formula	method	result
rhombohedral Ti<sub>2</sub>O<sub>3</sub> (0001) on top of cubic PbS (111)	r2SCAN+rVV10	d<sub>min</sub> (film–substrate) 2.27 Å
bcc K (100) on top of cubic GaP (100), coincidence cell 2	r2SCAN+rVV10	d<sub>min</sub> (film–substrate) 3.11 Å; interfacial dipole -3.32 eV
orthorhombic Co<sub>2</sub>Si (100) on top of hexagonal CdSe (11-20)	r2SCAN+rVV10	d<sub>min</sub> (film–substrate) 2.33 Å; interfacial dipole -0.48 eV
tetragonal CuMnAs (100) on top of trigonal Ge<sub>2</sub>Sb<sub>2</sub>Te<sub>5</sub> (0001)	r2SCAN+rVV10	d<sub>min</sub> (film–substrate) 2.54 Å; interfacial dipole -0.51 eV
cubic ZnGa<sub>2</sub>O<sub>4</sub> (100) on top of tetragonal PbTiO<sub>3</sub> (210)	r2SCAN+rVV10	d<sub>min</sub> (film–substrate) 1.82 Å
fcc Ag (111) on top of trigonal AgScSe<sub>2</sub> (10-10)	r2SCAN+rVV10	d<sub>min</sub> (film–substrate) 2.60 Å
cubic Y<sub>3</sub>Al<sub>5</sub>O<sub>12</sub> (110) on top of cubic CdSe (110)	r2SCAN+rVV10	d<sub>min</sub> (film–substrate) 2.15 Å
cubic YB<sub>12</sub> (111) on top of rhombohedral Al<sub>4</sub>C<sub>3</sub> (0001)	r2SCAN+rVV10	d<sub>min</sub> (film–substrate) 1.71 Å
tetragonal TaAs (103) on top of orthorhombic Ag<sub>2</sub>SO<sub>4</sub> (111)	r2SCAN+rVV10	d<sub>min</sub> (film–substrate) 2.13 Å; interfacial dipole -0.14 eV
orthorhombic Y<sub>3</sub>Ge<sub>4</sub> (001) on top of hexagonal SrIn<sub>2</sub>P<sub>2</sub> (0001)	r2SCAN+rVV10	d<sub>min</sub> (film–substrate) 2.68 Å; interfacial dipole -1.14 eV
orthorhombic Co<sub>2</sub>Si (001) on top of tetragonal ZrO<sub>2</sub> (101), coincidence cell 3	r2SCAN+rVV10	d<sub>min</sub> (film–substrate) 1.75 Å; interfacial dipole 0.405 eV
Pm-3m ScRh3(111) on P-3m1 HfS2(0001)	r2SCAN+rVV10	d<sub>min</sub> (film–substrate) 2.29 Å; interfacial dipole -0.91 eV
orthorhombic NiGe (011) on top of wurtzite-stannite Cu<sub>2</sub>MgSiSe<sub>4</sub> (110)	r2SCAN+rVV10	d<sub>min</sub> (film–substrate) 2.35 Å; interfacial dipole 0.17 eV
cubic TiC (100) on top of c-BN (110)	r2SCAN+rVV10	d<sub>min</sub> (film–substrate) 3.03 Å; interfacial dipole 0.0722 eV
Fm-3m Ag(111) on P63/mmc BaNiO3(10-10)	r2SCAN+rVV10	d<sub>min</sub> (film–substrate) 2.38 Å; interfacial dipole 2.03 eV
tetragonal MoSi<sub>2</sub> (001) on top of rock-salt NaI (100)	r2SCAN+rVV10	d<sub>min</sub> (film–substrate) 3.02 Å; interfacial dipole 0.89 eV
P63/m Nb3Te4(10-10) on Fm-3m CdF2(110)	r2SCAN+rVV10	d<sub>min</sub> (film–substrate) 2.11 Å; interfacial dipole -0.16 eV
hexagonal ZrNi<sub>3</sub> (0001) on top of cubic CdTe (111)B, coincidence cell 2	r2SCAN+rVV10	d<sub>min</sub> (film–substrate) 2.44 Å; interfacial dipole -0.453 eV
orthorhombic NiSi (001) on top of orthorhombic BaCl<sub>2</sub> (100)	r2SCAN+rVV10	d<sub>min</sub> (film–substrate) 2.30 Å; interfacial dipole 0.584 eV
orthorhombic W<sub>2</sub>C (010) on top of monoclinic Ta<sub>2</sub>O<sub>5</sub> (110)	r2SCAN+rVV10	d<sub>min</sub> (film–substrate) 2.00 Å; interfacial dipole 1.11 eV
hexagonal Zn (0001) on top of orthorhombic CoAsS (010)	r2SCAN+rVV10	d<sub>min</sub> (film–substrate) 2.32 Å; interfacial dipole -0.63 eV
rock-salt HoS (100) on top of rhombohedral BiFeO<sub>3</sub> (11-20)	r2SCAN+rVV10	d<sub>min</sub> (film–substrate) 2.08 Å; interfacial dipole -1.71 eV
cubic GaN (111)A on top of hexagonal MoSe<sub>2</sub> (0001)	r2SCAN+rVV10	d<sub>min</sub> (film–substrate) 1.80 Å; interfacial dipole -0.0500 eV
I41md TaAs(001) on P42/nmc ZrO2(001)	r2SCAN+rVV10	d<sub>min</sub> (film–substrate) 2.02 Å; interfacial dipole 0.529 eV